formula, case, method, remark, result
monoclinic hafnium oxide, pair made of interstitial N and interstitial H, PBE0, the host may rearrange around H_i–N_i(-4); H_i–N_i(-4) may not be converged; H_i–N_i can rearrange into a lower defect; N_i(-3) can rearrange into a lower defect; the host may rearrange around N_i(-3); N_i can rearrange into a lower defect, "binding energy Eb (H_i[−] + N_i[3−] -> (H_i–N_i)[4−], positive means attraction) -0.30 eV"
monoclinic gallium oxide, pair made of a Ga vacancy and a F dopant on an O site, r2SCAN meta-GGA, the host may rearrange around v_Ga(-2); v_Ga can rearrange into a lower defect, "binding energy Eb (F_O[+] + V_Ga[2−] -> (F_O–V_Ga)[−], positive means attraction) 2.14 eV"